Calculated properties

GaAsS4 [I-4, no. 82] / LDA (remark: doubtful: it relaxed to a cell whose proportions differ from the given one's by over 8%) / formation energy from the elements -0.36 eV per atom
monolayer MoS2 on Mo(110) / r2SCAN+rVV10 with HSE06 band edges (remark: this method failed a lab check: a barrier's change between two contacts, against spectra) / E_c − E_F at the interface 0.715 eV / E_F − E_v at the interface 1.36 eV
Rb2CaPu3O12 [C2, no. 5] / HSE / computed band gap 2.65 eV
Ni3N(0001) on cubic C(111) / r2SCAN+rVV10 with HSE06 band edges (remark: this method failed a lab check: a barrier's change between two metals on one substrate) / E_c − E_F at the interface 4.45 eV / E_F − E_v at the interface 0.86 eV
Ba2Au4InBi3 [P-4m2, no. 115] / r2SCAN+rVV10 / ε″ (interband, 0.5 eV) 50 / ε″ (interband, 0.75 eV) 37 / ε″ (interband, 1 eV) 27 / ε″ (interband, 1.25 eV) 18 / ε″ (interband, 1.5 eV) 19 / ε″ (interband, 2 eV) 19
Cs2GaTiI6 [Immm, no. 71] / r2SCAN+U+rVV10 / conduction-band density-of-states effective mass 4.0 m_e / conduction band effective density of states N_c at 300 K 2e+20 cm^-3 / energy difference from the first conduction band to the next with the same spin 0.12 eV / effective mass of a hole (m*_h) 0.65 m_e / DOS effective mass m*_DOS (holes) 1.1 m_e / effective density of states in the valence band at 300 K 2.9e+19 cm^-3
Bi2O3 [P-421c] / DD-RSH-CAM with spin-orbit coupling / computed band gap 3.08 eV; vs measured: band gap = 2.58 eV (β, tetragonal)
Sr2IF3 [C2/m, no. 12] / HSE / computed band gap 5.15 eV
RbNaTaBr6 [P-31c, no. 163] / r2SCAN+rVV10 / Rb 4p orbital occupancy per atom 6.0 / DOS-weighted average of E − E_VBM over occupied Rb 4p states -11.42 eV / Ta 5d orbital occupancy per atom 3.4 / Br 4p orbital occupancy per atom 5.5 / DOS-weighted average of E − E_VBM over occupied Br 4p states -3.69 eV
Pd5CuCd4 [P4/mmm, no. 123] / r²SCAN / volume 16.3 Å^3/atom
TiMoAuAl [Pmmm] / rSCAN (remark: doubtful: it includes the strain energy of another functional's geometry) / formation energy from the elements -0.40 eV per atom
Sr2BiBr [R-3m, no. 166] / r²SCAN / volume 38.0 Å^3/atom
ScCrO2Cl2 [Pmm2, no. 25] / r2SCAN+U+rVV10 shifted to the HSE06 gap / long-wavelength refractive index 1.94 / electronic dielectric constant 3.75 / RI at 589 nm 1.99 / birefringence in the long-wavelength limit 0.098 / Δn at 589 nm 0.103 / Abbe number V_d 26
Sr3Pd2Sn7 [Cmmm, no. 65], Sn-119 Moessbauer spectrometry / r²SCAN / site-averaged isomer shift δ_IS (CaSnO3 or SnO2 reference) 2.24 mm/s
amorphous Sn47Ga22In22W9 oxide / r2SCAN+rVV10 (remark: a learned potential made the glass; this method failed its lab check; its conductivities tend to be low) / AF thermal conductivity at 100 K 0.430 W/(m·K) / AF thermal conductivity at 150 K 0.572 W/(m·K) / AF thermal conductivity at 200 K 0.669 W/(m·K) / AF thermal conductivity at 250 K 0.738 W/(m·K) / AF thermal conductivity at 400 K 0.846 W/(m·K) / AF thermal conductivity at 500 K 0.880 W/(m·K)
Mg30NiMnO32 [P4/mmm, no. 123] / r2SCAN+U / effective density of states in the valence band at 300 K 7.9e+20 cm^-3 / separation of the two highest valence bands in the VBM spin channel 0.00 eV / energy spacing ΔE between the α- and β-spin valence-band tops 1.45 eV
RuO2(101) on top of BaMgF4(010) / r2SCAN+rVV10 / minimum interfacial distance 2.27 Å / interface dipole (ID) 0.30 eV
Y2Mo4O15 [P21/c, no. 14], mobile holes (h⁺) / r2SCAN with spin–orbit coupling (remark: The holes are so heavy that they may hop rather than move in bands, which the calculation assumes) / absolute Seebeck coefficient S(T = 600 K) at doping level N = 1e+18 cm⁻³ 808 μV/K / absolute Seebeck coefficient S(T = 600 K) at doping level N = 1e+19 cm⁻³ 610 μV/K / absolute Seebeck coefficient S(T = 600 K) at doping level N = 1e+20 cm⁻³ 412 μV/K / absolute Seebeck coefficient S(T = 600 K) at doping level N = 1e+21 cm⁻³ 214 μV/K
La2IrPd [P21/m, no. 11] / r²SCAN / DOS at E_F with SOC 0.57 per eV per atom
scandium oxyiodide [C2/m, no. 12] / HSE / magnetic moment 0.00 Bohr magnetons per atom
Ti4Ru5Zn [P4/mmm] / r²SCAN / relative increase in electrical resistivity with temperature at 300 K 0.37 % per K / 77 K resistivity 1.6 μΩ-cm / 300 K resistivity of a 8 nm line along the most conductive of the three axes 25 μΩ-cm / 300 K current-weighted mean free path of conduction electrons 16 nm / Drude lifetime τ_D at T = 300 K 19 fs / electronic thermal conductivity LσT at 300 K (Wiedemann–Franz) 62 W/(m·K)
β-NaFeO2-type magnesium tin nitride, interstitial H (H_i) / r2SCAN with HSE06 band edges / transition level ε(+/0) measured from the VBM 2.24 eV / transition level ε(+/0) measured down from the CBM 0.03 eV
Ca2Ni2Ge [Fdd2, no. 43] / r²SCAN / real part of the relative permittivity at 633 nm -3.1 / dielectric loss factor ε″ at 633 nm wavelength 14
triiron aluminide [P4/mmm, no. 123] / r²SCAN / magnetisation μ_0M 1.77 T / spin polarisation at the Fermi level -24 %; vs measured: Fe3Al (Fm-3m): saturation magnetisation = 1.1 T (293 K)
K2CaPuO6 [Fm-3m] / r²SCAN / volume 15.5 Å^3/atom
Sc2CF2 [R-3m, no. 166] / r2SCAN+rVV10 / nearest-neighbour bond length d(Sc–F) 2.19 Å / nearest-neighbour bond length d(Sc–C) 2.27 Å
In2GaTe3 [P-3m1, no. 164], (0001) plane strained biaxially by +2% / SCAN / computed band gap 0.00 eV
ZrCrGaC [P3m1, no. 156] / MACE-MPA-0 (machine-learned potential) / elastic stiffness constant C44 82.84 GPa / Poisson's ratio from the Hill-averaged bulk and shear moduli 0.273 / longitudinal sound velocity v_l (polycrystalline) 5.779 km/s / transverse elastic wave velocity in the polycrystal 3.231 km/s / elastic Debye temperature θ_D 446.0 K
Hf3Pd4Sb4 [I-42m, no. 121] / r²SCAN / electronic dielectric constant 16.7 / ionic contribution to the dielectric constant 2.88 / real part of the refractive index 4.09 / linear birefringence 0.037 / below-gap reflectance 0.368 / high-frequency polarizability α_∞ 49.9 Å³ per formula unit
Li6ZnV3O3H6F23 [P3] / HSE / computed minimum vertical gap between the valence and conduction bands 4.97 eV / D_calc 2.13 g/cm3 / E_hull (compound itself excluded from the hull) 58 meV atom⁻¹
Y5Ir2Zn [I4/mcm, no. 140] / r²SCAN / nearest-neighbour bond length d(Y–Ir) 2.84 Å / nearest-neighbour bond length d(Y–Zn) 3.26 Å
AgPSe [Pnma] / r2SCAN with spin–orbit coupling (remark: The undoped crystal's own electrons and holes change the coefficient by 10 μV/K or more up to 10²⁰ per cm³ at 300 K, up to 10²⁰ at 600 K and up to 10²¹ at 900 K, and the second set's often at heavier doping and lower temperature too. Those values, of which some even have their sign reversed, hang on the overlap, and on giving electrons and holes the same relaxation time. r2SCAN can close a real gap) / undoped conductivity σ along lattice vector a divided by scattering time τ at 300 K 4.9 ×10¹⁸ per Ω m s / undoped conductivity σ along lattice vector a divided by scattering time τ at 600 K 5.8 ×10¹⁸ per Ω m s / undoped conductivity σ along lattice vector a divided by scattering time τ at 900 K 6.3 ×10¹⁸ per Ω m s / intrinsic σ/τ along b at 300 K 65 ×10¹⁸ per Ω m s / intrinsic σ/τ along b at 600 K 81 ×10¹⁸ per Ω m s / intrinsic σ/τ along b at 900 K 100 ×10¹⁸ per Ω m s